Cr3Pt (P63/mmc) / r²SCAN / conventional cell volume: 100.3 Å³ / number of atoms in the cell: 8
Mo3PtS7Te (Pm, #6) / rev-vdW-DF2 / unit-cell volume: 238.3 Å³ / number of atoms in the cell: 12
cubic PbTiO3 (Pm-3m) / PW91 / cell volume V (Z = 1): 62.32 Å³
La-Y-Ag-Cu compound LaYAgCu (P4mm, #99) / GGA-PBEsol / cell volume V (4 atoms): 91.97 Å³
Ti-Ag compound TiAg5 (P4/mmm, #123) / SevenNet-0 (machine-learned potential) / volume of the unit cell (Z = 1): 106.9 Å³ / volume per atom: 17.81 Å³
In2Al2PBi3 (P3m1, #156) / PET-MAD-S 1.6 (machine-learned potential) / unit cell volume: 255.8 Å³ / number of formula units Z: 1
Er-Rh-Ga compound Er3Rh3Ga8 (Immm, #71) / r²SCAN / volume of the conventional unit cell: 490.6 Å³ / number of atoms in the cell: 28
Pb5Se4Te (I4/mmm) / r²SCAN / cell volume: 612.3 Å³ / number of atoms in the cell: 20
Ru5Rh7 (Amm2) / r²SCAN+rVV10 / unit-cell volume: 324.0 Å³ / number of atoms in the cell: 24
Fe-Ni-Zn compound FeNi9Zn2 (P4/mmm, #123) / GGA-PBEsol / volume of the unit cell (12 atoms): 129.4 Å³ / volume per atom: 10.78 Å³
Fr2NbOCl5 (I4mm, #107) / r²SCAN+rVV10 / unit cell volume: 542.7 Å³ / number of formula units Z: 2
Al4GeC2 (P-3m1, #164) / r²SCAN / unit cell volume (14 atoms): 213.1 Å³ / volume per atom: 15.22 Å³
LiPS (P21/m, #11) / r²SCAN / cell volume V: 113.4 Å³ / number of formula units Z: 2
zircon-type yttrium chromate(V) / r²SCAN+D4 / unit-cell volume: 313.7 Å³ / number of atoms in the cell: 24
C4O2SCl4 (C2/c, #15) / r²SCAN+rVV10 / unit-cell volume (88 atoms): 1633 Å³
K2ThAu2Te4 (potassium thorium gold telluride) (C2/m, #12) / r²SCAN / unit cell volume: 621.8 Å³ / number of formula units Z: 2
PbAl2SnO6 (lead aluminum tin oxide) (P-3m1, #164) / GGA-PBE / cell volume (Z = 1): 125.3 Å³
K2Be(SeO4)2·2H2O (P21/c) / r²SCAN / cell volume (76 atoms): 1009 Å³
PZT 50/50 (Pb2ZrTiO6) (P4mm, #99) / r²SCAN / conventional cell volume (10 atoms): 137.9 Å³
Y-Pb compound YPb3 (Pm-3m, #221) / r²SCAN / cell volume (Z = 1): 114.8 Å³
K2NiF4-type barium orthostannate / rigid-ion Morse (force field) / conventional cell volume (Z = 2): 229.1 Å³
cobalt(II) oxide (CoO) (P4/nmm, #129) / r²SCAN+U+rVV10 / unit cell volume: 44.28 Å³ / number of atoms in the cell: 4 / volume per atom: 11.07 Å³
NiHf2GeTe5 (R-3m, #166) / r²SCAN+rVV10 / unit cell volume (hexagonal axes, 54 atoms): 1471 Å³
C10H10I4N2Pt (C2/m) / HSE06+D3(BJ) / volume of the unit cell (54 atoms): 755.8 Å³
hafnium silicate (HfSiO4) (I41/amd, #141) / revTPSS / cell volume V: 260.0 Å³ / number of atoms in the cell: 24
Ca-Y-Pd-Pt compound CaYPdPt (Amm2, #38) / r²SCAN / conventional cell volume (Z = 2): 180.1 Å³
ordered PbGe0.5Si3.5 (Imm2, #44) / PET-OMAD-S (machine-learned potential) / unit-cell volume: 472.1 Å³ / number of atoms in the cell: 20
Na2SrSe2 (P-3m1) / MACE-MPA-0+D3(BJ) (machine-learned potential) / cell volume V: 134.9 Å³ / number of atoms in the cell: 5 / volume per atom: 26.99 Å³
Co3PtNi2 (P2/m) / GGA-PBEsol / volume of the unit cell: 68.15 Å³ / number of atoms in the cell: 6 / volume per atom: 11.36 Å³
NbV7F16 (niobium vanadium fluoride) (Immm, #71) / r²SCAN+U / conventional cell volume (Z = 2): 614.9 Å³
Cs2Cu2PaS4 (cesium copper protactinium sulfide) (C2/m, #12) / r²SCAN+rVV10 / unit cell volume: 439.9 Å³ / number of atoms in the cell: 18
Nd2Ta2O7Cl2 (C2/m) / r²SCAN / unit cell volume (Z = 2): 383.0 Å³